Simulation summary

YScO₃(001) [Pnma] on top of InSb(110) [F4̄3m] was studied in r²SCAN+rVV10, where its work of separation equals 0.64 J/m², its shortest distance across equals 2.19 Å and its interface dipole equals -0.84 eV.
Within PBEsol, a neutral Si vacancy (site 2 of 5) in Si5C in P-3m1 (36-atom cell) is found to have a density of states within about 0.4 eV of the Fermi level of 0.171 states/eV per atom.
Within r2SCAN, Co₂AuSn₄ in R3̄m, No. 166 (2.5 GPa) is found to have a lattice constant a of 4.128 Å, a lattice constant c of 26.95 Å, a density of 9.893 g/cm³ and a mean distance to the nearest neighbour of 2.600 Å.
Within r2SCAN, IrSb2 in Pnnm is found to have an energy of formation of -0.39 eV per atom.